Computed values

Task: estimate the r2SCAN meta-GGA result for the 193Ir nuclear gamma resonance (NGR) spectrum of tetragonal InIr3Sc4 [P4/mmm].
Answer: site-averaged isomer shift δ_IS (rel. to Ir metal) 1.21 mm/s

Task: estimate the r2SCAN meta-GGA result for the 193Ir Mössbauer spectrum of SrRh2Ir [R-3m].
Answer: site-averaged isomer shift δ_IS (rel. to Ir metal) 1.15 mm/s